First-principles data

Q: What does r2SCAN meta-GGA give for Ag2Cr2SiS6 (space group C2/m)?
A: The elastic stiffness C46 is 2.6 GPa.

Q: What does r2SCAN meta-GGA give for Sc2Mn2Ga2C (space group C2/m)?
A: The elastic stiffness C11 is 157 GPa, the elastic stiffness C12 is 56.1 GPa, the elastic stiffness C13 is 42.0 GPa, the elastic stiffness C22 is 165 GPa, the elastic stiffness C23 is 74.6 GPa and the elastic stiffness C33 is 168 GPa.

Q: What does r2SCAN meta-GGA give for LaAl3Ge3 (lanthanum aluminum germanide) (space group R-3)?
A: The elastic stiffness C11 is 135 GPa, the elastic stiffness C12 is 37.2 GPa, the elastic stiffness C13 is 30.6 GPa, the elastic stiffness C33 is 109 GPa, the elastic stiffness C44 is 36.8 GPa and the elastic stiffness C14 is 1.7 GPa.

Task: estimate the r2SCAN meta-GGA result for intermetallic Ca5Zn4Ga (space group P4/mmm).
Answer: elastic stiffness C11 55.2 GPa, elastic stiffness C12 30.3 GPa, elastic stiffness C13 27.4 GPa, elastic stiffness C33 58.2 GPa, elastic stiffness C44 36.2 GPa and elastic stiffness C66 36.4 GPa